According to r2SCAN + spin-orbit coupling, Y3MnCo8 in R3m has a magnetocrystalline anisotropy constant of 0.38 MJ/m³, a magnetocrystalline anisotropy energy of 0.047 meV per magnetic atom, an anisotropy field of 1.0 T, a magnetic hardness parameter κ of 0.73, a theoretical maximum energy product of 181 kJ/m³ and a total spin magnetisation (μ₀M_spin) of 0.95 T. According to r2SCAN + spin-orbit coupling, tetragonal Rh2CrIn in #139 has a magnetocrystalline anisotropy constant of 0.92 MJ/m³ and a magnetocrystalline anisotropy energy of 0.35 meV per magnetic atom. According to r2SCAN + spin-orbit coupling, rhombohedral FeCrO3 in #148 has a magnetocrystalline anisotropy constant of -0.55 MJ/m³, a magnetocrystalline anisotropy energy of -0.086 meV per magnetic atom and a total spin magnetisation (μ₀M_spin) of 0.47 T. According to r2SCAN + spin-orbit coupling, cubic V3Sn in #223 has a magnetocrystalline anisotropy constant of 0.10 MJ/m³ and a magnetocrystalline anisotropy energy of 0.014 meV per magnetic atom. According to r2SCAN + spin-orbit coupling, tetragonal Cr2MnPd9 in #123 has a magnetocrystalline anisotropy constant of -0.22 MJ/m³ and a magnetocrystalline anisotropy energy of -0.080 meV per magnetic atom. According to r2SCAN + spin-orbit coupling, monoclinic Li3MnFeO6 in #5 has a magnetocrystalline anisotropy constant of 0.32 MJ/m³ and a magnetocrystalline anisotropy energy of 0.098 meV per magnetic atom. At the r2SCAN + spin-orbit coupling level, rhombohedral CrSnSe3 in #148 shows a magnetocrystalline anisotropy constant of -0.14 MJ/m³, a magnetocrystalline anisotropy energy of -0.11 meV per magnetic atom and a total spin magnetisation (μ₀M_spin) of 0.24 T. At the r2SCAN + spin-orbit coupling level, NiAs-type CrSb shows a magnetocrystalline anisotropy constant of 1.35 MJ/m³ and a magnetocrystalline anisotropy energy of 0.35 meV per magnetic atom. According to r2SCAN + spin-orbit coupling, tetragonal Ni5RuZn4 in #123 has a magnetocrystalline anisotropy constant of -0.11 MJ/m³, a magnetocrystalline anisotropy energy of -0.026 meV per magnetic atom and a total spin magnetisation (μ₀M_spin) of 0.07 T. According to r2SCAN + spin-orbit coupling, CsMnBr2Cl in P4/mmm has a magnetocrystalline anisotropy constant of 0.21 MJ/m³ and a magnetocrystalline anisotropy energy of 0.20 meV per magnetic atom. According to r2SCAN + spin-orbit coupling, monoclinic Ac2MnSnO6 in #12 has a magnetocrystalline anisotropy constant of 0.024 MJ/m³ and a magnetocrystalline anisotropy energy of 0.021 meV per magnetic atom. According to r2SCAN + spin-orbit coupling, monoclinic K2MnCr2Se6 in #12 has a magnetocrystalline anisotropy constant of 0.029 MJ/m³, a magnetocrystalline anisotropy energy of 0.016 meV per magnetic atom and a total spin magnetisation (μ₀M_spin) of 0.39 T.